We ran DFT-r2SCAN on InSe (Pnnm) and found that its mean Grüneisen parameter at 300 K is 0.222, its heat capacity at constant pressure at 300 K is 48.14 J/(mol K) and its entropy at 298.15 K is 82.94 J/(mol K). Measurements on InSe (phase not stated) find a heat capacity of 49.8 J/(mol K) (powder, 298.15 K, average of two measurements) and a standard entropy of 19.5 cal/(mol K) (298 K).
When MgTe (F-43m) is calculated with DFT-r2SCAN, the mean Grüneisen parameter at 300 K is 0.558, the heat capacity at constant pressure at 300 K is 47.02 J/(mol K) and the entropy at 298.15 K is 75.24 J/(mol K). Experiment gives MgTe (phase not stated) a standard entropy of 74.48 J/(mol K) (298.15 K).